r2SCAN+rVV10 gives BiInSe2 (space group C2/m) a ΔHf of -0.48 eV per atom.
r2SCAN meta-GGA predicts that Ag3Hf2Rh (space group P4mm) has a ΔHf of -0.25 eV per atom.